First-principles data

r2SCAN predicts that Ti3FeRh4 intermetallic (C2/m) has a saturation magnetization of 0.33 T and a spin polarization P at the Fermi energy of -33 %.
r2SCAN+rVV10 predicts that Ba3Sr2CaTe6 (barium strontium calcium telluride) (C2/m) has a Ba 5p PDOS per atom integrated over occupied states of 6.0, a barycentre of the filled part of the Ba 5p band referenced to the valence band edge E_v of -12.68 eV, a Te 5s PDOS per atom integrated over occupied states of 1.8, a barycentre of the filled part of the Te 5s band referenced to the valence band edge E_v of -9.56 eV, a Te 5p PDOS per atom integrated over occupied states of 5.4 and a barycentre of the filled part of the Te 5p band referenced to the valence band edge E_v of -1.20 eV.
r2SCAN + spin-orbit coupling predicts that Ba3WN4 (barium tungsten nitride) (Pbca) has a spin-splitting energy ΔE (VB) of 0.00 meV, a spin-splitting parameter α of the valence band of 0.00 eV Å, a magnitude of the conduction-band spin splitting of 0.00 meV and a spin-splitting strength α in the conduction band of 0.00 eV Å.
r2SCAN+rVV10 predicts that a neutral oxygen monovacancy in C14H13N5OZn (P-1) (O-rich limit) has an unrelaxed formation energy E_f of 4.66 eV and a Δμ_tot of 0.0 Bohr magnetons.
HSE06+D3 predicts that In3GaTe2Se2 (R3m) ((0001) biaxial strain, ε = +2.4%) has a cell parameter a of 4.211 angstrom, a unit-cell edge length c of 51.23 angstrom, a crystallographic density D_x of 5.239 g/cm3, an avg. NN distance r_NN of 2.716 angstrom, a shortest Ga–neighbor distance in the first coordination shell of 2.610 angstrom and a maximum distance from Ga to its first-shell neighbors of 2.639 angstrom.
r2SCAN+U and HSE06 predicts that Sr2CoTiO6 (Fm-3m) has a wavenumber of the most intense infrared band of 238 cm⁻¹, an infrared intensity I_IR of the strongest IR-active phonon of 13434 km/mol, a total IR intensity of 21438 km/mol and a highest polar longitudinal optical phonon frequency of 780 cm⁻¹.
r2SCAN+rVV10 gives C10H14Cl4CoN4 (C2/c) a splitting between the top valence band and the next same-spin band of 0.00 eV and an energy distance to the opposite-spin VBM of 0.71 eV.
r2SCAN+rVV10 gives BaZnOTe (P6_3mc) a Ba root mean square displacement (1D RMSD) at 298 K of 0.100 angstrom, a Zn root mean square displacement (1D RMSD) at 298 K of 0.113 angstrom, an O root mean square displacement (1D RMSD) at 298 K of 0.108 angstrom and a Te root mean square displacement (1D RMSD) at 298 K of 0.099 angstrom.
r2SCAN predicts that K2Li4SbP (Pmm2) has a formation energy from the elements of -0.7 eV atom⁻¹.
r2SCAN with HSE06 band edges gives a ZrGa/AlGaN2(000-1) Schottky contact (remark: this method failed its lab check) an n-type SBH of 2.05 eV and a p-type SBH of 2.14 eV.
derived from AMSET without the carriers' screening of phonons (r2SCAN's bands fitted to HSE06's, with spin-orbit coupling), and from the phonons' Boltzmann equation (r2SCAN+rVV10) predicts that ordered SiTe0.5S0.5 (Cc) (temperature: 900, bands: hse06, carriers: holes, doping: 19) has a maximum p-type thermoelectric figure of merit at 900 K (κ_L scaled from 300 K) of 0.64.
r2SCAN predicts that TiRh6In5 intermetallic (Cmmm) has an average Bader volume per Ti atom of 9.7 Å^3, an average Bader volume per Rh atom of 18.2 Å^3 and an average Bader volume per In atom of 15.0 Å^3.